Calculated properties

Crystal & Symmetry & Functional & Result \\
\hline
hexagonal Ag3Au12In intermetallic & P-6m2, #187 & DFT-r2SCAN & 4d-projected electron count per Ag site in the occupied bands 9.9; barycentre of the filled part of the Ag 4d band referenced to the Fermi energy -4.51 eV; 5d-projected electron count per Au site in the occupied bands 9.8; barycentre of the filled part of the Au 5d band referenced to the Fermi energy -4.42 eV; 5s-projected electron count per In site in the occupied bands 1.4; barycentre of the filled part of the In 5s band referenced to the Fermi energy -6.29 eV \\
triclinic CuFeIBr3 & P1, #1 & r²SCAN+U+rVV10 & 3d-projected electron count per Cu site in the occupied bands 9.8; Cu 3d-band center vs. VBM (occupied states) -0.91 eV; 3d-projected electron count per Fe site in the occupied bands 6.0; Fe 3d-band center vs. VBM (occupied states) -6.05 eV; 5p-projected electron count per I site in the occupied bands 5.4; I 5p-band center vs. VBM (occupied states) -2.20 eV \\
orthorhombic lead bismuth fluoride (Pb2BiF11) & Ibam, #72 & DFT-r2SCAN & 6s-projected electron count per Pb site in the occupied bands 0.8; Pb 6s-band center vs. VBM (occupied states) -7.25 eV; 6p-projected electron count per Pb site in the occupied bands 0.6; Pb 6p-band center vs. VBM (occupied states) -4.01 eV; 6s-projected electron count per Bi site in the occupied bands 1.8; Bi 6s-band center vs. VBM (occupied states) -7.02 eV \\
V3Mn8Ga & P3m1 & DFT-r2SCAN & 4p-projected electron count per Ga site in the occupied bands 2.8; barycentre of the filled part of the Ga 4p band referenced to the Fermi energy -3.58 eV \\
monoclinic barium zinc fluoride (Ba2Zn3F10) & C2/m, #12 & DFT-r2SCAN & 5p-projected electron count per Ba site in the occupied bands 6.0; Ba 5p-band center vs. VBM (occupied states) -9.59 eV; 3d-projected electron count per Zn site in the occupied bands 10; Zn 3d-band center vs. VBM (occupied states) -2.99 eV; 2p-projected electron count per F site in the occupied bands 5.8; F 2p-band center vs. VBM (occupied states) -2.52 eV \\
hexagonal Zr3NiAu2Zn3 intermetallic & P-62m, #189 & DFT-r2SCAN & 3d-projected electron count per Zn site in the occupied bands 9.9; barycentre of the filled part of the Zn 3d band referenced to the Fermi energy -7.18 eV \\
monoclinic C14H14BrNO2 & Cc, #9 & r²SCAN+rVV10 & 2p-projected electron count per N site in the occupied bands 3.4; N 2p-band center vs. VBM (occupied states) -5.31 eV; 4p-projected electron count per Br site in the occupied bands 5.1; Br 4p-band center vs. VBM (occupied states) -1.27 eV \\
tetragonal DyRhIn5 intermetallic & P4/mmm, #123 & DFT-r2SCAN & 5d-projected electron count per Dy site in the occupied bands 2.5; barycentre of the filled part of the Dy 5d band referenced to the Fermi energy -2.50 eV; 4d-projected electron count per Rh site in the occupied bands 8.5; barycentre of the filled part of the Rh 4d band referenced to the Fermi energy -2.58 eV; 5s-projected electron count per In site in the occupied bands 1.1; barycentre of the filled part of the In 5s band referenced to the Fermi energy -5.98 eV \\
monoclinic Y3Cr8Al28 intermetallic & C2/m, #12 & DFT-r2SCAN & 4d-projected electron count per Y site in the occupied bands 2.2; barycentre of the filled part of the Y 4d band referenced to the Fermi energy -2.56 eV; 3d-projected electron count per Cr site in the occupied bands 5.2; barycentre of the filled part of the Cr 3d band referenced to the Fermi energy -2.29 eV; 3p-projected electron count per Al site in the occupied bands 2.2; barycentre of the filled part of the Al 3p band referenced to the Fermi energy -3.98 eV \\
orthorhombic V6WMo2 intermetallic & Fmmm, #69 & DFT-r2SCAN & 3d-projected electron count per V site in the occupied bands 3.9; barycentre of the filled part of the V 3d band referenced to the Fermi energy -1.37 eV; 5d-projected electron count per W site in the occupied bands 5.1; barycentre of the filled part of the W 5d band referenced to the Fermi energy -2.48 eV; 4d-projected electron count per Mo site in the occupied bands 5.3; barycentre of the filled part of the Mo 4d band referenced to the Fermi energy -2.41 eV \\
tetragonal Ni6SbSe2 & I4mm, #107 & DFT-r2SCAN & 3d-projected electron count per Ni site in the occupied bands 8.9; barycentre of the filled part of the Ni 3d band referenced to the Fermi energy -2.04 eV; 5s-projected electron count per Sb site in the occupied bands 1.6; barycentre of the filled part of the Sb 5s band referenced to the Fermi energy -11.34 eV; 5p-projected electron count per Sb site in the occupied bands 3.6; barycentre of the filled part of the Sb 5p band referenced to the Fermi energy -5.54 eV \\
orthorhombic LaAg2Zn intermetallic & Cmcm, #63 & DFT-r2SCAN & 5d-projected electron count per La site in the occupied bands 2.4; barycentre of the filled part of the La 5d band referenced to the Fermi energy -1.99 eV; 4f-projected electron count per La site in the occupied bands 0.2; barycentre of the filled part of the La 4f band referenced to the Fermi energy -1.61 eV; 4d-projected electron count per Ag site in the occupied bands 9.8; barycentre of the filled part of the Ag 4d band referenced to the Fermi energy -5.10 eV \\
rhombohedral La2ZrNi9 intermetallic & R-3m, #166 & DFT-r2SCAN & 5d-projected electron count per La site in the occupied bands 2.7; barycentre of the filled part of the La 5d band referenced to the Fermi energy -2.77 eV; 4f-projected electron count per La site in the occupied bands 0.3; barycentre of the filled part of the La 4f band referenced to the Fermi energy -1.85 eV; 4d-projected electron count per Zr site in the occupied bands 2.9; barycentre of the filled part of the Zr 4d band referenced to the Fermi energy -2.67 eV \\
monoclinic Zr8Co2Pt intermetallic & C2/m, #12 & DFT-r2SCAN & 4d-projected electron count per Zr site in the occupied bands 3.1; barycentre of the filled part of the Zr 4d band referenced to the Fermi energy -1.93 eV; 3d-projected electron count per Co site in the occupied bands 7.9; barycentre of the filled part of the Co 3d band referenced to the Fermi energy -2.15 eV; 5d-projected electron count per Pt site in the occupied bands 8.9; barycentre of the filled part of the Pt 5d band referenced to the Fermi energy -4.37 eV \\
tetragonal calcium nickel palladium antimonide (Ca2NiPd3Sb4) & P-4m2, #115 & DFT-r2SCAN & 3d-projected electron count per Ni site in the occupied bands 9.0; barycentre of the filled part of the Ni 3d band referenced to the Fermi energy -1.53 eV; 4d-projected electron count per Pd site in the occupied bands 9.4; barycentre of the filled part of the Pd 4d band referenced to the Fermi energy -3.52 eV; 5s-projected electron count per Sb site in the occupied bands 1.7; barycentre of the filled part of the Sb 5s band referenced to the Fermi energy -9.75 eV \\
tetragonal cesium rubidium manganese chloride (Cs2RbMnCl6) & I4/mmm, #139 & r²SCAN+U+rVV10 & 5p-projected electron count per Cs site in the occupied bands 6.0; Cs 5p-band center vs. VBM (occupied states) -6.97 eV; 4p-projected electron count per Rb site in the occupied bands 6.0; Rb 4p-band center vs. VBM (occupied states) -9.32 eV; 3d-projected electron count per Mn site in the occupied bands 5.0; Mn 3d-band center vs. VBM (occupied states) -3.92 eV \\
W2CrB2 & P4/mbm & DFT-r2SCAN & 5d-projected electron count per W site in the occupied bands 4.9; barycentre of the filled part of the W 5d band referenced to the Fermi energy -4.19 eV; 3d-projected electron count per Cr site in the occupied bands 5.1; barycentre of the filled part of the Cr 3d band referenced to the Fermi energy -2.65 eV; 2p-projected electron count per B site in the occupied bands 2.6; barycentre of the filled part of the B 2p band referenced to the Fermi energy -5.26 eV \\
Ti6AlBi2 & P-62m & DFT-r2SCAN & 6p-projected electron count per Bi site in the occupied bands 3.9; barycentre of the filled part of the Bi 6p band referenced to the Fermi energy -3.57 eV \\
trigonal Y3AsTe2 & P-3m1, #164 & r²SCAN+rVV10 & 4d-projected electron count per Y site in the occupied bands 2.1; 4s-projected electron count per As site in the occupied bands 1.5; barycentre of the filled part of the As 4s band referenced to the Fermi energy -11.53 eV; 4p-projected electron count per As site in the occupied bands 3.9; barycentre of the filled part of the As 4p band referenced to the Fermi energy -3.43 eV; 5s-projected electron count per Te site in the occupied bands 1.6 \\
MoPt2Ge2Si & Pmc21 & DFT-r2SCAN & 4d-projected electron count per Mo site in the occupied bands 5.5; barycentre of the filled part of the Mo 4d band referenced to the Fermi energy -2.82 eV; 5d-projected electron count per Pt site in the occupied bands 8.9; barycentre of the filled part of the Pt 5d band referenced to the Fermi energy -4.42 eV; 4s-projected electron count per Ge site in the occupied bands 1.3; barycentre of the filled part of the Ge 4s band referenced to the Fermi energy -9.64 eV \\
Pd8BAs2 & C2/m & DFT-r2SCAN & 4d-projected electron count per Pd site in the occupied bands 9.2; barycentre of the filled part of the Pd 4d band referenced to the Fermi energy -3.06 eV; 2p-projected electron count per B site in the occupied bands 2.3; barycentre of the filled part of the B 2p band referenced to the Fermi energy -4.24 eV; 4s-projected electron count per As site in the occupied bands 1.6; barycentre of the filled part of the As 4s band referenced to the Fermi energy -12.06 eV \\
monoclinic As2Te2O9 & Cc, #9 & DFT-r2SCAN & 4s-projected electron count per As site in the occupied bands 0.5; As 4s-band center vs. VBM (occupied states) -9.10 eV; 4p-projected electron count per As site in the occupied bands 1.2; As 4p-band center vs. VBM (occupied states) -5.18 eV; 5s-projected electron count per Te site in the occupied bands 1.5; Te 5s-band center vs. VBM (occupied states) -8.24 eV \\
hexagonal BiTi4N2S & P-6m2, #187 & DFT-r2SCAN & 2p-projected electron count per N site in the occupied bands 4.2; barycentre of the filled part of the N 2p band referenced to the Fermi energy -5.51 eV; 3p-projected electron count per S site in the occupied bands 4.7; barycentre of the filled part of the S 3p band referenced to the Fermi energy -5.20 eV \\
monoclinic gadolinium iron phosphide (Gd2Fe12P7) & Pm, #6 & DFT-r2SCAN & 5d-projected electron count per Gd site in the occupied bands 2.6; barycentre of the filled part of the Gd 5d band referenced to the Fermi energy -3.64 eV; 4f-projected electron count per Gd site in the occupied bands 7.1; barycentre of the filled part of the Gd 4f band referenced to the Fermi energy -4.89 eV; 3d-projected electron count per Fe site in the occupied bands 6.8; barycentre of the filled part of the Fe 3d band referenced to the Fermi energy -2.87 eV \\
langbeinite-type K2Mn2(SO4)3 & - & r²SCAN+U & 3p-projected electron count per K site in the occupied bands 6.0; K 3p-band center vs. VBM (occupied states) -12.39 eV; 3d-projected electron count per Mn site in the occupied bands 5.1; Mn 3d-band center vs. VBM (occupied states) -1.81 eV; 3p-projected electron count per S site in the occupied bands 1.2; S 3p-band center vs. VBM (occupied states) -7.11 eV \\
rhombohedral ZnTi2(PO4)3 & R-3c, #167 & r²SCAN+U & 3d-projected electron count per Zn site in the occupied bands 10; Zn 3d-band center vs. VBM (occupied states) -7.21 eV; 3d-projected electron count per Ti site in the occupied bands 2.0; Ti 3d-band center vs. VBM (occupied states) -5.23 eV; 3p-projected electron count per P site in the occupied bands 1.0; P 3p-band center vs. VBM (occupied states) -7.97 eV \\
monoclinic thallium yttrium titanium sulfide (Tl2Y2TiS6) & C2/m, #12 & r²SCAN+rVV10 & 3p-projected electron count per S site in the occupied bands 4.7; S 3p-band center vs. VBM (occupied states) -2.59 eV \\
tetragonal strontium copper indium germanide (Sr2Cu3InGe4) & P-4m2, #115 & DFT-r2SCAN & 4s-projected electron count per Ge site in the occupied bands 1.6; barycentre of the filled part of the Ge 4s band referenced to the Fermi energy -8.42 eV; 4p-projected electron count per Ge site in the occupied bands 3.3; barycentre of the filled part of the Ge 4p band referenced to the Fermi energy -2.82 eV \\
trigonal TlAsTeO6 & P312, #149 & DFT-r2SCAN & 6s-projected electron count per Tl site in the occupied bands 1.9; Tl 6s-band center vs. VBM (occupied states) -2.07 eV; 6p-projected electron count per Tl site in the occupied bands 0.4; Tl 6p-band center vs. VBM (occupied states) -3.09 eV; 4s-projected electron count per As site in the occupied bands 0.7; As 4s-band center vs. VBM (occupied states) -10.12 eV \\
rhombohedral cesium protactinium oxide (Cs12PaO7) & R-3, #148 & r²SCAN+rVV10 & 2p-projected electron count per O site in the occupied bands 5.1; barycentre of the filled part of the O 2p band referenced to the Fermi energy -2.50 eV \\
rhombohedral Mg4CuAu3 intermetallic & R-3m, #166 & DFT-r2SCAN & 3d-projected electron count per Cu site in the occupied bands 9.9; barycentre of the filled part of the Cu 3d band referenced to the Fermi energy -2.96 eV; 5d-projected electron count per Au site in the occupied bands 9.8; barycentre of the filled part of the Au 5d band referenced to the Fermi energy -5.18 eV \\
rhombohedral PaNI & R-3m, #166 & r²SCAN+rVV10 & 6d-projected electron count per Pa site in the occupied bands 2.0; Pa 6d-band center vs. VBM (occupied states) -4.17 eV; 5f-projected electron count per Pa site in the occupied bands 1.6; Pa 5f-band center vs. VBM (occupied states) -1.88 eV; 2p-projected electron count per N site in the occupied bands 3.7; N 2p-band center vs. VBM (occupied states) -3.98 eV \\